DFT results

Compound & Space group & Case & Method & Average surface energy [J m-2] & Average isotropic surface stress (positive = tensile) [N/m] \\
\hline
Cr$_2$GeS$_4$(110) & Fd-3m, no. 227 & terminated by CrGeS$_2$ over S and, on the other side, terminated by S over Cr & r²SCAN & 0.60 & 0.5 \\